Calculated properties

According to HSE06 with spin–orbit coupling, positive charge carriers (holes) in AgOCN in P21/m has a Seebeck coefficient at 900 K and a carrier concentration of 1e+18 cm⁻³ of 768 μV K⁻¹, a Seebeck coefficient at 900 K and a carrier concentration of 1e+19 cm⁻³ of 570 μV K⁻¹, a Seebeck coefficient at 900 K and a carrier concentration of 1e+20 cm⁻³ of 372 μV K⁻¹ and a Seebeck coefficient at 900 K and a carrier concentration of 1e+21 cm⁻³ of 180 μV K⁻¹.
According to r²SCAN+rVV10, a film of PbS (110) on BeSe (110) has a work of separation of 0.36 J m-2, a minimum interfacial distance of 2.10 Å and an interfacial dipole energy of -1.23 eV.
At the r²SCAN+rVV10 level, barium titanium arsenide (Ba4TiAs4) in P42/nmc shows a Ti quadrupolar coupling magnitude of 6.32 MHz, a maximum titanium nuclear quadrupole resonance (NQR) frequency of 1.35 MHz, an electric field gradient V_zz at As of -3.97 ×10²¹ V/m², an asymmetry parameter η of the As EFG tensor of 0.98, an As quadrupolar coupling magnitude of 29.8 MHz and a maximum arsenic nuclear quadrupole resonance (NQR) frequency of 17.1 MHz.
At the DFT-PBEsol level, the Ca-Mn-Bi compound CaMn2Bi2 in P21/m (remark: not the ground state) shows a lowest optical-branch frequency at the BZ center (negative for an imaginary mode) of 43.17 cm-1.
According to DFT (r2SCAN), the Ti-Fe-Pt compound TiFe2Pt9 in P4/mmm has a modulus of rigidity of 103 GPa, a Young's modulus E of 271 GPa, a ν of 0.32, a mass per unit volume of 17.9 g/cm^3, a K of 252 GPa and an A_U of 0.27.
According to r²SCAN+rVV10, Cs2PtTe2 in Immm has a conduction-band density-of-states effective mass of 2.2 m_0, an electron effective density of states (Nc) at 300 K of 8e+19 cm^-3, an energy separation to the next conduction band of 1.45 eV, a m_h of 1.1 m_0, a valence-band density-of-states effective mass of 1.2 m_0 and an effective density of states in the valence band at 300 K of 3.1e+19 cm^-3.
According to DFT (r2SCAN), tetragonal Ru2Sn3 has a Ru 4d orbital occupancy per atom of 7.6, a normalized first moment of the occupied Ru 4d projected density of states about E_F of -2.52 eV, a Sn 5s orbital occupancy per atom of 1.4, a normalized first moment of the occupied Sn 5s projected density of states about E_F of -7.86 eV, a Sn 5p orbital occupancy per atom of 2.4 and a normalized first moment of the occupied Sn 5p projected density of states about E_F of -3.86 eV.
At the r²SCAN with spin–orbit coupling level, bismuth magnesium oxide (BiMgO3) in R3 (remark: The undoped crystal's own electrons and holes change the coefficient by 10 μV/K or more up to 10¹⁸ per cm³ at 900 K, and the second set's often at heavier doping and lower temperature too. Those values hang on the gap, and on giving electrons and holes the same relaxation time. r2SCAN usually makes a gap too narrow. HSE06 gives these bands a gap of 1.97 eV) shows an undoped Seebeck coefficient α at 900 K (scattering rate ∝ DOS) of -584 μV K⁻¹.
At the r²SCAN+rVV10 level, a film of monoclinic MoO2 (010) on Bi2Se3 (0001) shows a minimum interfacial distance of 3.03 Å and an interfacial dipole energy of 0.42 eV.
According to hybrid DFT (HSE06), GeSiCSn in Cc (at 10 GPa) has a d_max from Si to its first coordination shell of 1.877 Å and a volume strain ε_V of -7.266 %.
At the DFT (r2SCAN) level, a neutral Ni-site vacancy (V_Ni) in Fe-Ni compound Fe3Ni2 in P4/mmm shows a vacancy-induced change in total magnetic moment of -0.19 Bohr magnetons.
At the DFT (r2SCAN) level, Li3GdP2 in P-3m1 shows a conduction-band density-of-states effective mass of 1.0 m_0, an electron effective density of states (Nc) at 300 K of 2.6e+19 cm^-3, an E(next same-spin CB) − E(lowest CB) of 0.54 eV, a m_h of 0.47 m_0, a valence-band density-of-states effective mass of 0.82 m_0 and an effective density of states in the valence band at 300 K of 1.9e+19 cm^-3.
At the r²SCAN+rVV10 level, thallium lanthanum terbium sulfide (Tl3La2TbS6) in C2/m shows a conduction-band density-of-states effective mass of 1.9 m_0, an electron effective density of states (Nc) at 300 K of 6.4e+19 cm^-3, an energy separation to the next conduction band of 0.13 eV, a m_h of 0.42 m_0, a valence-band density-of-states effective mass of 0.44 m_0 and an effective density of states in the valence band at 300 K of 7.2e+18 cm^-3.
According to hybrid DFT (HSE06), sodium lithium hafnium fluoride (NaLiHfF6) in P-31c has a calculated E_gap of 9.91 eV.
At the DFT (r2SCAN) level, La2ZnAl7 in P4mm shows a wavelength of the reflectance dip of 490 nm and a reflectance R(λ_dip) of 58 %.
At the r²SCAN with HSE06 band edges level, a Nb atom occupying a Si lattice site (Nb_Si) in Cd2Si2AsP3 in C2 shows a donor level (+/0) above E_v of 0.77 eV, a donor level (+/0) below E_c of 1.14 eV, an acceptor level (0/−) above E_v of 1.56 eV and an acceptor level (0/−) below E_c of 0.35 eV.